DFT results

Formula  Symmetry  Functional  Remark  Result
Ti₂ZnB₂  #65  r2SCAN  -  volume of the unit cell (10 atoms) 111.3 Å³
γ-germanium nitride  -  PBEsol  -  cell volume V 557.9 Å³; number of atoms in the cell 56; volume per atom 9.963 Å³
rock salt sodium chloride  #225  SCAN  -  unit-cell volume (Z = 4) 171.1 Å³
A-site-ordered perovskite TmCu₃Fe₄O₁₂  #204  r²SCAN+U  -  unit-cell volume (40 atoms) 396.8 Å³
Cd₆Se₅Te  #156  PET-MAD-S 1.6 (machine-learned potential)  -  unit cell volume 358.2 Å³; number of atoms in the cell 12; volume per atom 29.85 Å³
CsK2TlCl4  P2/m  HSE06  -  unit-cell volume 282.9 Å³; number of atoms in the cell 8
Lu₃Si₂F  #115  PET-MAD-S 1.6 (machine-learned potential)  doubtful: it relaxed to a cell whose proportions differ from the given one's by over 8%  cell volume (6 atoms) 129.2 Å³
SrAl₂TiO₆  #155  r2SCAN  -  unit cell volume (hexagonal axes, Z = 3) 302.1 Å³
ErTiO₃Br  #12  r2SCAN  -  volume of the conventional unit cell 369.6 Å³; number of atoms in the cell 24
ScHfF₇  #102  r2SCAN  -  conventional cell volume 247.3 Å³; number of formula units Z 2
IrCo₄  #87  PET-OMat-S (machine-learned potential)  -  volume of the unit cell 116.8 Å³; number of atoms in the cell 10; volume per atom 11.68 Å³
CuNiGe₃O₈  #8  SOGGA  -  cell volume V 265.4 Å³; number of formula units Z 2
rock-salt LiBr  Fm-3m  r2SCAN  -  cell volume 164.6 Å³; number of atoms in the cell 8
Hg₃BeSe₄  #121  HSEsol  -  unit cell volume (Z = 2) 397.0 Å³; volume per atom 24.81 Å³
Fe2MnPd3Ni2  Amm2  PBEsol  not the ground state  unit cell volume (Z = 2) 204.0 Å³
Nb₂CGe MAX phase  #194  MACE-MPA-0 (machine-learned potential)  -  volume of the unit cell (Z = 2) 115.3 Å³
ZrRh₆Ga  #123  PBEsol  -  unit cell volume (8 atoms) 114.4 Å³; volume per atom 14.30 Å³
RhPt₅Ag₄  #123  HSE06  -  volume of the unit cell (Z = 1) 158.5 Å³
Ag2CdSiS4  Pmn21  PBEsol  -  unit cell volume 344.0 Å³; number of formula units Z 2
Sr₂Cu₃Al₆  #189  r²SCAN+D3(BJ)-ATM  -  conventional cell volume (11 atoms) 215.9 Å³
Mn (manganese)  #69  PET-OMat-S (machine-learned potential)  -  conventional cell volume 45.24 Å³; number of atoms in the cell 4
chalcopyrite CuGaS2  I-42d  r2SCAN  -  volume of the conventional unit cell 297.5 Å³; number of atoms in the cell 16; volume per atom 18.59 Å³
GdSc₃O₆  #8  MACE-MPA-0 (machine-learned potential)  -  unit cell volume 286.5 Å³; number of atoms in the cell 20; volume per atom 14.33 Å³
SrMnPb₂  #139  LDA  not the ground state  cell volume (Z = 4) 433.0 Å³; volume per atom 27.06 Å³